crystal; space group; method; remark; net moment [μB per formula unit]
Tl2SrO4; Pnma; r2SCAN; -; 0.00
Rh4Pb5; Fmmm; r2SCAN; -; 0.00
Fe2CoNi; Pmmm; HSE06; -; 8.52
Na3FeRh2O6; C2/m; r2SCAN+U; -; 0.00
Sr2Li2CoO2S2; I4/mmm; OFR2; another spin order may be lower; 1.44
Sm2RhSi; Amm2; r2SCAN; 4f moments left out; 0.00
Hf2GeSiO8; I-4; HSE06; -; 0.00
Na3Si3N5; P-1; HSE06; -; 0.00
Co2Pd2Te; Fdd2; PBEsol; -; 3.24
BiIn2FeO6; R3; HSE06; not the ground state; 5.0
alpha′-CoFe; -; PBE; -; 4.57
sulvanite Cu3NbS4; P-43m; HSEsol; -; 0.00
Ca5Bi3; P63/mcm; r2SCAN+rVV10; the magnetic order is undecided; 0.93
SmPb2Sn; P4/mmm; LDA; 4f moments left out; 0.00
Cs2NaI7; I4/mmm; r2SCAN+rVV10; -; 0.00
Ti5SnTe3; Cm; PBEsol; -; 0.00
Zr3Ni2CuAl3; P-62m; r2SCAN; -; 0.00
AgGe4Te5; I4/mmm; r2SCAN+rVV10; -; 0.00
Ni5Si; C2/m; r2SCAN; -; 1.55
ZnCoS2; I-42d; r2SCAN+rVV10; -; 0.00
BaBi2F8; Imm2; PBE; -; 0.00
hexagonal Li2O2; P63/mmc; optB86b-vdW; -; 0.00
GaSCl; Pmn21; vdW-DF3-opt2; -; 0.00
V3Fe4Ga; Pmmm; vdW-DF-cx; another spin order may be lower; 1.51
CoMo6Se8; R-3; r2SCAN; -; 0.00
K2ScCrO4; R-3m; r2SCAN+U; the magnetic order is undecided; 3.00
Ti5MoFe4; P4/mmm; r2SCAN; -; 0.00
ScCuGe; P-62m; r2SCAN; -; 0.00
Cu2GaBSe4; I-4; HSE06+D3; -; 0.00
MnCu4In; F-43m; PBEsol; -; 4.02
RbCu3O2; C2/m; HSE06; -; 0.00
Li3CuS4; I-42m; r2SCANh; -; 0.00